Computed values

compound  symmetry  functional  remark  energy relative to the composition-weighted average of Sc$_{2}$CuGa$_{3}$ and Sc$_{2}$AgGa$_{3}$ in their Pmm2 forms [meV per atom]
Sc$_{4}$CuAgGa$_{6}$  Fmm2, #42  DFT-r2SCAN  doubtful: the cell and its end members may not have kept one structure  4.306